When amorphous Ta-doped TiO2 (12 cation % Ta) is calculated with r²SCAN+rVV10 (remark: a learned potential made the glass), the mass density is 4.55 g cm⁻³.
We ran r²SCAN+rVV10 on amorphous Sb20As10Se53Te17 (remark: a learned potential made the glass) and found that its mass density is 5.11 g cm⁻³.
We ran GGA-PBEsol on K3H3Br2ClI3 (space group P1, no. 1) and found that its ρ is 2.617 g cm⁻³, its mean nearest-neighbour distance is 2.108 angstrom, its unit-cell parameter a is 6.697 angstrom, its b is 8.169 angstrom, its c is 8.722 angstrom and its mean shortest distance from Cl to any other atom is 1.384 angstrom.
When BaSi2Te5 (space group Fd-3m, no. 227) is calculated with r²SCAN, the ρ is 4.61 g cm⁻³, the ΔE vs. competing phases is 27 meV atom⁻¹ and the cohesive energy is 3.43 eV/atom.
When AgAu4PdSn2 (space group Pmm2, no. 25) is calculated with GGA-PBEsol, the ρ is 14.29 g cm⁻³, the mean nearest-neighbour distance is 2.837 angstrom, the unit-cell parameter a is 4.512 angstrom, the b is 6.348 angstrom, the c is 5.028 angstrom and the mean distance d_avg of the 12 nearest atoms from the Pd site is 2.934 angstrom.
We ran r²SCAN on Rb2MgZnF6 (space group Fm-3m) and found that its ρ is 4.578 g cm⁻³, its mean nearest-neighbour distance is 2.194 angstrom, its unit-cell parameter a is 8.161 angstrom and its mean distance d_avg of the 6 nearest atoms from the Zn site is 2.066 angstrom.
We ran r²SCAN+rVV10 on LuScCl4 (space group P-3m1, no. 164) and found that its ρ is 4.33 g cm⁻³, its ΔE vs. competing phases is 51 meV atom⁻¹ and its cohesive energy is 4.59 eV/atom.
When ZrIn5 (space group Cm, no. 8) is calculated with r²SCAN (remark: elastically unstable), the ρ is 7.62 g cm⁻³.
When Zr4C3 (space group C2/c, no. 15) is calculated with r²SCAN, the ρ is 6.33 g cm⁻³, the ΔE vs. competing phases is -6 meV atom⁻¹, the cohesive energy is 7.45 eV/atom and the density of states at the Fermi energy is 0.27 per eV per atom.
When MnMoO4 (space group Pnma) is calculated with r²SCAN, the ρ is 4.25 g cm⁻³, the ΔE vs. competing phases is 26 meV atom⁻¹ and the cohesive energy is 5.50 eV/atom. Experimentally, MnMoO4 (α, C2/m) has a density of 4.05 g/cm³ (297 K, pycnometry).
We ran r²SCAN on NaZn2GaSe4 (space group I-42m, no. 121) and found that its ρ is 4.54 g cm⁻³, its ΔE vs. competing phases is 48 meV atom⁻¹ and its cohesive energy is 3.01 eV/atom.
We ran r²SCAN on Sc2TaWFe8 (space group P3m1) and found that its ρ is 9.03 g cm⁻³, its cohesive energy is 5.14 eV/atom and its density of states at the Fermi energy is 0.699 per eV per atom.
We ran r²SCAN+U on Cu2CoScO5 (space group C2/m, no. 12) and found that its ρ is 5.21 g cm⁻³ and its ΔE vs. competing phases is 79 meV atom⁻¹.
We ran r²SCAN on AgCu2PSe4 (space group I-4, no. 82) and found that its ρ is 5.51 g cm⁻³, its ΔE vs. competing phases is 38 meV atom⁻¹ and its cohesive energy is 3.17 eV/atom.
When amorphous Ge31S36Se33 is calculated with r²SCAN+rVV10 (remark: a learned potential made the glass), the mass density is 3.321 g cm⁻³, the E is 14.566 GPa, the average coordination number is 2.620, the bond length (mean) is 2.298 angstrom and the E_form is -0.231 eV/atom.
We ran r²SCAN on TaNb2C2 (space group R-3m, no. 166) and found that its ρ is 10.07 g cm⁻³, its ΔE vs. competing phases is 31 meV atom⁻¹, its cohesive energy is 7.86 eV/atom and its density of states at the Fermi energy is 0.32 per eV per atom.